Simulation summary

Ag2Cr2RhS6 [C2/m, No. 12] by r2SCAN meta-GGA => B_0 58 GPa
Li3NiIn2O6 [C2/m, No. 12] by r²SCAN+U => Ni 3d electron count per atom (filled states) 8.1, DOS-weighted average of E − E_VBM over occupied Ni 3d states -3.47 eV, In 5s electron count per atom (filled states) 0.5, DOS-weighted average of E − E_VBM over occupied In 5s states -5.32 eV, In 5p electron count per atom (filled states) 0.7, DOS-weighted average of E − E_VBM over occupied In 5p states -3.85 eV
CaCuGa [C2/m, No. 12] by r2SCAN meta-GGA => elastic constant C11 91.8 GPa, elastic constant C12 30.5 GPa, elastic constant C13 41.1 GPa, elastic constant C22 135 GPa, elastic constant C23 35.9 GPa, elastic constant C33 102 GPa
Cs3K2IrO6 [C2/m, No. 12] by r2SCAN meta-GGA => magnetization 0.10 T, DOS spin polarization at E_F 100 %
SrNi2B2C [I4/mmm, No. 139] by r2SCAN meta-GGA => ΔE_f -0.27 eV/atom
Mg2CoRuSb2 [Ibam, No. 72] by r2SCAN meta-GGA => Co 3d electron count per atom (filled states) 8.1, occupied Co 3d band center relative to the Fermi level -1.69 eV, Ru 4d electron count per atom (filled states) 7.8, occupied Ru 4d band center relative to the Fermi level -2.35 eV, Sb 5s electron count per atom (filled states) 1.7, occupied Sb 5s band center relative to the Fermi level -10.17 eV
ordered CuIn0.5Ga0.5Te2 [I-42m, No. 121] by r²SCAN+rVV10 and r²SCAN => directionally averaged high-frequency permittivity 12.10
nickel(100)/1L α-In2Se3 (tetrahedral indium down) contact by r²SCAN+rVV10 (remark: the sheet didn't stay whole) => unrelaxed work of adhesion 3.79 J/m2, monolayer–substrate separation 1.73 Å, WF of the contact 5.09 eV, E_vac(with sheet) − E_vac(without sheet) 0.221 eV
CaAu6Zn [P4/mmm, No. 123] by r2SCAN meta-GGA => resistivity × MFP, worst axis 18.3 ×10⁻¹⁶ Ω m²
Os2B3 [P63/mmc, No. 194] by r2SCAN meta-GGA => elastic constant C11 566 GPa, elastic constant C12 211 GPa, elastic constant C13 197 GPa, elastic constant C33 933 GPa, elastic constant C44 227 GPa
beta-Bi2O3 by the RPA on two polymorphs => RPA correction to the energy difference E − E_start 0.0 meV per atom, energy above the starting polymorph (RPA) 0.0 meV per atom
Ti2Cu6B [Fm-3m, No. 225], same cell size and shape as Ti2Ir6B by r2SCAN meta-GGA => average nearest-neighbor distance 2.233 Å, average first-shell bond length around the Cu site 2.071 Å
Y6Sb2AsSe3 [C2/m] by r²SCAN+rVV10 => Y 4d electron count per atom (filled states) 2.1, Sb 5s electron count per atom (filled states) 1.5, occupied Sb 5s band center relative to the Fermi level -9.97 eV, Sb 5p electron count per atom (filled states) 3.9, occupied Sb 5p band center relative to the Fermi level -2.98 eV, As 4s electron count per atom (filled states) 1.5
In6GaN7 [Imm2, No. 44], neutral interstitial oxygen atom (O_i), 28-site supercell, all Δμ = 0 relative to the elemental phases by SCAN+rVV10 (remark: doubtful: it includes the strain energy of another functional's geometry) => E_f 0.16 eV
FePdNi [I4mm, No. 107] by DFT (PBEsol) (remark: without LO-TO splitting) => highest phonon wavenumber at q = 0 (without LO–TO splitting) 280 1/cm
Mg2Ir2Zn [P4/mbm, No. 127] by r2SCAN meta-GGA => imaginary part of the dielectric constant due to interband transitions at 3 eV 13, imaginary part of the dielectric constant due to interband transitions at 5 eV 8.1